Calculated properties

We ran r2SCAN on rhombohedral BaGe7P12 [R-3, no. 148] and found that its high-frequency dielectric constant ε_∞ is 11.4, its lattice contribution to the permittivity ε_latt is 4.59, its optical index n is 3.37, its Δn is 0.257, its reflectance in the transparent region below the gap is 0.294 and its optical polarizability is 80.9 Å³ per formula unit.

We ran r2SCAN on triclinic HfTiO4 [P-1, no. 2] and found that its high-frequency dielectric constant ε_∞ is 5.32, its lattice contribution to the permittivity ε_latt is 19.0, its optical index n is 2.31, its Δn is 0.136, its reflectance in the transparent region below the gap is 0.156 and its optical polarizability is 9.17 Å³ per formula unit. Experiment gives HfTiO4 (orthorhombic, Pbcn) a refractive index of 2.08 (film, at 550 nm, as deposited, XPS Hf:Ti 0.48:0.52).

When monoclinic Bi6TiV2O16 [C2, no. 5] is calculated with r2SCAN, the high-frequency dielectric constant ε_∞ is 5.44, the lattice contribution to the permittivity ε_latt is 34.8, the optical index n is 2.33, the Δn is 0.070, the reflectance in the transparent region below the gap is 0.160 and the optical polarizability is 51.8 Å³ per formula unit.

When triclinic LiBeBO3 [P-1, no. 2] is calculated with HSE06, the high-frequency dielectric constant ε_∞ is 2.58, the optical index n is 1.61, the Δn is 0.083, the reflectance in the transparent region below the gap is 0.054 and the optical polarizability is 4.16 Å³ per formula unit.

We ran HSE06 on cubic Ca2NH [Fd-3m, no. 227] and found that its high-frequency dielectric constant ε_∞ is 4.58, its optical index n is 2.14, its Δn is 0.000, its reflectance in the transparent region below the gap is 0.132 and its optical polarizability is 8.27 Å³ per formula unit.

When tetragonal Al2SbAs [P-4m2, no. 115] is calculated with HSE06, the high-frequency dielectric constant ε_∞ is 9.21, the optical index n is 3.03, the Δn is 0.031, the reflectance in the transparent region below the gap is 0.254 and the optical polarizability is 18.1 Å³ per formula unit.

When orthorhombic C12H6N2O4Pb [Pmn2_1, no. 31] is calculated with HSE06, the high-frequency dielectric constant ε_∞ is 3.53, the optical index n is 1.88, the Δn is 0.557, the reflectance in the transparent region below the gap is 0.093 and the optical polarizability is 28.0 Å³ per formula unit.

We ran r2SCAN on rhombohedral PbZrO3 [R-3c, no. 167] (remark: has imaginary modes) and found that its high-frequency dielectric constant ε_∞ is 5.97, its optical index n is 2.44, its Δn is 0.037, its reflectance in the transparent region below the gap is 0.176, its optical polarizability is 10.5 Å³ per formula unit and its ω_LO,max is 649 cm^-1. Measurements on PbZrO3 (Pbam) find an electronic permittivity of 4.8 and a refractive index of 2.18 (at 589 nm, middle principal value).

We ran r2SCAN and r2SCAN+rVV10 on AgBiSnS4 [Imma] and found that its high-frequency dielectric constant ε_∞ is 8.82, its lattice contribution to the permittivity ε_latt is 12.9, its optical index n is 2.97, its Δn is 0.147, its reflectance in the transparent region below the gap is 0.246 and its optical polarizability is 29.3 Å³ per formula unit.

We ran HSE06 on rhombohedral Y2(CN2)3 [R-3c, no. 167] and found that its high-frequency dielectric constant ε_∞ is 3.35, its optical index n is 1.83, its Δn is 0.509, its reflectance in the transparent region below the gap is 0.086 and its optical polarizability is 18.8 Å³ per formula unit.

We ran r2SCAN on rhombohedral La3YTi4O14 [R-3m, no. 166] (remark: has imaginary modes) and found that its high-frequency dielectric constant ε_∞ is 5.54, its optical index n is 2.35, its Δn is 0.000, its reflectance in the transparent region below the gap is 0.163, its optical polarizability is 39.8 Å³ per formula unit and its ω_LO,max is 695 cm^-1.

We ran HSE06 on CsBa2Nb3O10 [P4/mmm] and found that its high-frequency dielectric constant ε_∞ is 4.14, its optical index n is 2.03, its Δn is 0.126, its reflectance in the transparent region below the gap is 0.116 and its optical polarizability is 30.5 Å³ per formula unit.

When rhombohedral Sr2CuO2Cl [R-3m, no. 166] is calculated with r2SCAN, the high-frequency dielectric constant ε_∞ is 3.48, the lattice contribution to the permittivity ε_latt is 3.87, the optical index n is 1.86, the Δn is 0.101, the reflectance in the transparent region below the gap is 0.091 and the optical polarizability is 13.8 Å³ per formula unit.

When magnesiotaaffeite-2N'2S (Mg3BeAl8O16) is calculated with HSE06, the high-frequency dielectric constant ε_∞ is 2.89, the optical index n is 1.70, the Δn is 0.004, the reflectance in the transparent region below the gap is 0.067 and the optical polarizability is 23.6 Å³ per formula unit. Experiment gives it a refractive index of 1.721 (taaffeite, at 589 nm, single value) and a size of the birefringence of 0.004 (taaffeite, single crystal, at 589 nm).

We ran HSEsol on chalcopyrite CdSnP2 [I-42d, no. 122] and found that its high-frequency dielectric constant ε_∞ is 9.82, its frequency of the lowest Γ-point optical mode is 62 cm^-1, its highest optical phonon frequency for q → 0 including the nonanalytic term is 371 cm^-1 and its largest eigenvalue of the static dielectric tensor is 12.36. Measurements on it find an electronic permittivity of 10 (chalcopyrite, 300 K, unpolarized, infrared).

When Na2Sn(OH)6 [R-3] is calculated with r2SCAN and r2SCAN+rVV10 (remark: has imaginary modes), the high-frequency dielectric constant ε_∞ is 2.55, the optical index n is 1.60, the Δn is 0.006, the reflectance in the transparent region below the gap is 0.053, the optical polarizability is 11.3 Å³ per formula unit and the ω_LO,max is 3773 cm^-1. Experiment gives it a refractive index of 1.582 (at 589 nm, greatest principal value).

When Ruddlesden–Popper Na2La2Ti3O10 is calculated with HSE06, the high-frequency dielectric constant ε_∞ is 4.28, the optical index n is 2.07, the Δn is 0.117, the reflectance in the transparent region below the gap is 0.121 and the optical polarizability is 26.3 Å³ per formula unit.

When BaEr2NiO5 [Immm] is calculated with HSE06, the high-frequency dielectric constant ε_∞ is 4.12, the optical index n is 2.03, the Δn is 0.031, the reflectance in the transparent region below the gap is 0.115 and the optical polarizability is 14.6 Å³ per formula unit.

We ran r2SCAN and r2SCAN+rVV10 on monoclinic CdZn2Se3 [Cc, no. 9] and found that its high-frequency dielectric constant ε_∞ is 6.47, its lattice contribution to the permittivity ε_latt is 3.16, its optical index n is 2.54, its Δn is 0.015, its reflectance in the transparent region below the gap is 0.190 and its optical polarizability is 22.4 Å³ per formula unit.

We ran r2SCAN on orthorhombic BaSr2MoN4 [Pmn2_1, no. 31] and found that its high-frequency dielectric constant ε_∞ is 5.01, its lattice contribution to the permittivity ε_latt is 6.85, its optical index n is 2.24, its Δn is 0.046, its reflectance in the transparent region below the gap is 0.146 and its optical polarizability is 22.1 Å³ per formula unit.

We ran r2SCAN on orthorhombic Ba2InAlO5 [Imma, no. 74] and found that its high-frequency dielectric constant ε_∞ is 3.77, its lattice contribution to the permittivity ε_latt is 10.9, its optical index n is 1.94, its Δn is 0.058, its reflectance in the transparent region below the gap is 0.102 and its optical polarizability is 15.8 Å³ per formula unit.

When rhombohedral Sr6ScAl(BO3)6 [R-3, no. 148] is calculated with HSE06, the high-frequency dielectric constant ε_∞ is 2.97, the optical index n is 1.72, the Δn is 0.018, the reflectance in the transparent region below the gap is 0.070 and the optical polarizability is 35.6 Å³ per formula unit.

We ran HSE06 on triclinic BaTi6O13 [P-1, no. 2] and found that its high-frequency dielectric constant ε_∞ is 5.09, its optical index n is 2.26, its Δn is 0.076, its reflectance in the transparent region below the gap is 0.149 and its optical polarizability is 31.7 Å³ per formula unit.

We ran r2SCAN on tetragonal Li6WN4 [P4_2/nmc, no. 137] and found that its high-frequency dielectric constant ε_∞ is 4.46, its lattice contribution to the permittivity ε_latt is 4.69, its optical index n is 2.11, its Δn is 0.145, its reflectance in the transparent region below the gap is 0.128 and its optical polarizability is 13.8 Å³ per formula unit.